First-principles data

Formula & Space group & Method & Remark & Pugh's ductility index (B/G) & Compressional wave velocity [km/s] & Transverse sound velocity [km/s] & Mean acoustic wave velocity [km/s] & TD [K] & Minimum lattice thermal conductivity [W/m-K] \\
\hline
rhombohedral BaGe(SO₄)₂ & R-3m & DFT-r2SCAN & - & 3.20 & 4.53 & 2.13 & 2.39 & 303 & 0.89 \\
monoclinic Ca₂CrO₃(PO₄) & Cm & r²SCAN+U & - & 2.63 & 6.57 & 3.30 & 3.70 & 459 & 1.3 \\
monoclinic Sr₃NiZn₃ & C2/m & DFT-r2SCAN & metallic, and in good metals electrons carry most of the heat & 2.60 & 3.22 & 1.62 & 1.82 & 181 & 0.40 \\
Nb3CSb & Cmcm & DFT-r2SCAN & metallic, and in good metals electrons carry most of the heat & 2.35 & 5.67 & 2.96 & 3.31 & 388 & 1.0 \\
orthorhombic NiRh₃Ga & Cmcm & DFT-r2SCAN & metallic, and in good metals electrons carry most of the heat & 2.60 & 5.59 & 2.82 & 3.16 & 399 & 1.1 \\
orthorhombic ZrTa₂Ga & Cmcm & DFT-r2SCAN & metallic, and in good metals electrons carry most of the heat & 2.64 & 4.44 & 2.23 & 2.50 & 280 & 0.70 \\
orthorhombic Mn₅Si₃ & Cmmm & DFT-r2SCAN & metallic, and in good metals electrons carry most of the heat & 1.32 & 6.04 & 3.71 & 4.10 & 532 & 1.4 \\
tetragonal Sc₃Ir₂Sn & P4/mmm & DFT-r2SCAN & metallic, and in good metals electrons carry most of the heat & 2.14 & 4.47 & 2.40 & 2.68 & 300 & 0.73 \\